Simulation summary

- Th2BaC6 (space group #12): r2SCAN, from the optical spectrum Drude plasma energy ħω_p 4.29 eV